r2SCAN+rVV10 run on Ag₂SbTe₃ in No. 71 finished: cell volume = 317.0 Å³, number of atoms in the cell = 12
r2SCAN+rVV10 run on NaTa₁₃Bi₂ in No. 123 finished: cell volume = 312.0 Å³, number of atoms in the cell = 16